monoclinic GaAuMgCa in C2/m, #12 by r²SCAN → free-carrier plasma energy without interband screening 4.10 eV, lowest principal unscreened plasma frequency 3.83 eV, first (lowest) plasmon energy 11.69 eV, negative of the ratio of the real to the imaginary part of the permittivity at 633 nm 0.49, total solar absorptance of an opaque surface 35 %, T_lum (film thickness 10 nm) 29 %
SrCa4InAl5 in P-6m2 by r²SCAN → free-carrier plasma energy without interband screening 2.77 eV, lowest principal unscreened plasma frequency 2.69 eV, first (lowest) plasmon energy 11.71 eV, negative of the ratio of the real to the imaginary part of the permittivity at 633 nm 0.07, total solar absorptance of an opaque surface 42 %, T_lum (film thickness 10 nm) 26 %
tetragonal AlHfRu2 in P4/mmm, #123 by r²SCAN → free-carrier plasma energy without interband screening 5.34 eV, lowest principal unscreened plasma frequency 4.82 eV, first (lowest) plasmon energy 16.35 eV, total solar absorptance of an opaque surface 50 %, T_lum (film thickness 10 nm) 33 %, spectral width of the indefinite-permittivity range 0.00 eV
tetragonal In5Pd4Ni in P4/mmm, #123 by r²SCAN → free-carrier plasma energy without interband screening 7.40 eV, lowest principal unscreened plasma frequency 7.02 eV, first (lowest) plasmon energy 11.68 eV, negative of the ratio of the real to the imaginary part of the permittivity at 633 nm 0.23, total solar absorptance of an opaque surface 33 %, T_lum (film thickness 10 nm) 40 %